CsSiAsTe (space group P63mc) by r2SCAN -> unit cell volume 808.1 Å³, number of formula units Z 6
RhCs2Br5 (space group P4/mmm) by PBEsol -> volume of the unit cell 285.9 Å³, number of atoms in the cell 8
Sr2Ni4MgZn5 (space group Cmmm) by PBEsol -> unit cell volume (24 atoms) 398.5 Å³, volume per atom 16.60 Å³
B3PSb2 (space group P3m1) by HISS+SOC -> unit-cell volume (Z = 2) 186.4 Å³
tetragonal WSrO4 by r2SCAN -> cell volume V (24 atoms) 351.8 Å³
Ni2PtCo (space group P2/m) by PBEsol -> cell volume V (Z = 1) 47.05 Å³
diamond cubic Si (space group Fd-3m) by r2SCAN -> conventional cell volume 161.8 Å³, number of atoms in the cell 8, volume per atom 20.23 Å³
YLi2 (space group Fd-3m) by r2SCAN -> unit-cell volume 585.8 Å³, number of formula units Z 8, volume per atom 24.41 Å³
AuPt2Ti (space group P4/nmm) by r2SCAN -> volume of the conventional unit cell (8 atoms) 125.3 Å³
La2Zn2CrO7 (space group P-421m) by PBE+U -> unit cell volume 351.1 Å³, number of formula units Z 2, volume per atom 14.63 Å³
MgPt4Ag (space group F-43m) by HSE06 -> conventional cell volume (Z = 4) 409.6 Å³
TiHf2Se6 (space group R-3) by PBE+D3(BJ) -> volume of the conventional unit cell (hexagonal axes, 27 atoms) 621.6 Å³, volume per atom 23.02 Å³